Computed values

Ba3GeO5 (P-43m), holes
functional: HSE06 + spin-orbit coupling
Seebeck coefficient at 300 K and a carrier concentration of 1e+18 cm⁻³: 771 μV/K
Seebeck coefficient at 300 K and a carrier concentration of 1e+19 cm⁻³: 573 μV/K
Seebeck coefficient at 300 K and a carrier concentration of 1e+20 cm⁻³: 374 μV/K
Seebeck coefficient at 300 K and a carrier concentration of 1e+21 cm⁻³: 178 μV/K

CaAgGa (Imm2)
functional: r²SCAN
stiffness matrix element C44: 25.9 GPa
stiffness matrix element C55: 32.5 GPa
stiffness matrix element C66: 20.6 GPa

LaZr2Rh2 (I4/mmm)
functional: r²SCAN
worst-axis ρ_0λ: 24.7 ×10⁻¹⁶ Ω m²

ScInTe2 (P63/mmc)
functional: GGA-PBEsol
remark: without LO-TO splitting
maximum zone-center phonon frequency (no LO-TO splitting): 251 cm-1